First-principles data

According to r2SCAN+rVV10, a HoS (100)/monoclinic Ga₂O₃ (100) junction has a shortest nearest-neighbor distance across the interface of 2.24 angstrom and an interface dipole barrier of -1.34 eV.

At the r2SCAN meta-GGA level, Al₅N₂Sb₃ [Cm, #8] shows an atomic volume of 20.0 Å3/atom.

According to DFT-LDA, carbon bisulfide [P4₂/mnm, #136] ((001)-plane biaxial strain: +0.75%) has a softest optical mode frequency at q = 0 (negative if unstable) of 45.37 cm^-1.

At the r2SCAN+rVV10 level, Ba₂ZnSb [Amm2, #38] shows an atomic volume of 36.9 Å3/atom.

According to MACE-MPA-0 (machine-learned potential), InGa₂N₂As [Imm2, #44] ((001) in-plane biaxial strain of +1.5%, no out-of-plane cell relaxation) (remark: doubtful: it relaxed to a cell whose proportions differ from the given one's by over 8%) has a softest optical mode frequency at q = 0 (negative if unstable) of 62.31 cm^-1.

At the DFT (PBEsol) level, Lu₂TaNbO₈ [C2, #5] ((1,1) superlattice) shows a computed Eg of 3.60 eV.

At the r2SCAN meta-GGA level, potassium fluoroboratoberyllate [R3̄c, #167] (at a temperature of 300 K) shows a median group velocity of heat-carrying phonons along the direction of lowest thermal conductivity of 1.5 km s⁻¹.

According to r2SCAN meta-GGA, a disordered solid solution of SrZnAs₀.₅Sb₀.₅F [P4/nmm, #129] has a mixing enthalpy of 8.0 meV/atom, an Ω (regular solution model) of 0.128 eV per shared site, a mass density of 5.47 g/cm3 and a relative excess volume V^E/V_Vegard of 0.3 %.

At the r2SCAN meta-GGA level, Ti₃RuPd₂ [P4/mmm, #123] shows a molecular-field ordering temperature of 277 K and a magnon bandwidth of 376 meV.

According to r2SCAN meta-GGA, Ba₃Si₄ [P4₂/mnm, #136] has a G of 19.7 GPa, a Young modulus of 49.9 GPa, a Poisson's ratio ν of 0.27, a mass density of 3.97 g/cm3, a bulk modulus (K) of 35.6 GPa and a universal anisotropy index (5G_V/GR + KV/KR − 6) of 0.27.

At the DFT-LDA level, Sr₂SnI₆ [C2/m, #12] shows a softest optical mode frequency at q = 0 (negative if unstable) of 12.60 cm^-1.

At the r2SCAN meta-GGA level, the (111) surface of TiFeIrIn [F-43m] (ending in half a plane of Fe over In and, on the other side, ending in half a plane of Fe over Ti) shows a surface energy γ̄ (mean of top and bottom surfaces) of 1.76 J/m2 and a mean tensile surface stress averaged over in-plane directions of 1.6 N/m.

According to r2SCAN meta-GGA, Cr₃Ga [P4/mmm, #123] has a net spin moment of 0.75 μB/atom.

According to r2SCAN meta-GGA, cementite-type triiron boride has a g(EF) of 0.43 per eV per atom.

At the r2SCAN+rVV10 level, ordered BaI₀.₅Cl₁.₅ [P4̄m2, #115] shows an E above hull of 106 meV/atom, an atomisation energy per atom of 4.36 eV/atom, a mass density of 3.90 g/cm3 and a ΔHf (incl. SOC) of -2.713 eV/atom.

At the r2SCAN meta-GGA level, cadmium tetrahydroborate [P4₂nm, #102] (remark: has imaginary modes) shows a most negative vibrational frequency of the lattice of -163 cm^-1 and a maximum phonon frequency of 2557 cm^-1.